DFT results

[r2SCAN+rVV10] Tl2OsBr2Cl4 (space group C2/m): electron effective mass = 4.50 m_0
[r2SCAN+rVV10 with HSE06 band edges] Pd(001) on ScPO4(100) (zircon structure): Schottky barrier height for electrons = 2.67 eV